Calculated properties

Within HSE, K₂MgSn (P6₃/mmc) is found to have a calculated minimum vertical gap between the valence and conduction bands of 0.14 eV and a calculated SOC-corrected band gap of 0.00 eV.
Mn₃Fe₂Sb(PO₄)₆ (P1) was studied in r²SCAN+U, where its calculated minimum vertical gap between the valence and conduction bands equals 0.78 eV and its calculated SOC-corrected band gap equals 0.78 eV.
Ag₃CuRh₂O₆ (C2/m) was studied in HSE, where its calculated minimum vertical gap between the valence and conduction bands equals 1.20 eV.
Na₄VS₄ (I4̄2m) was studied in HSE, where its calculated minimum vertical gap between the valence and conduction bands equals 2.13 eV.
In₄(P₂S₆)₃ (P2₁/c) was studied in PBE0, where its calculated minimum vertical gap between the valence and conduction bands equals 3.28 eV.
Within HSE, spinel CuAl₅S₈ is found to have a calculated minimum vertical gap between the valence and conduction bands of 2.51 eV.
Li2CdGeO4 (Pmn21) was studied in HSE, where its calculated minimum vertical gap between the valence and conduction bands equals 4.36 eV, its density ρ equals 4.67 g/cm^3 and its E_compound − E_competing phases equals -41 meV/atom.
Within HSE, InHfIrO₆ (P4₂nm) is found to have a calculated minimum vertical gap between the valence and conduction bands of 1.86 eV.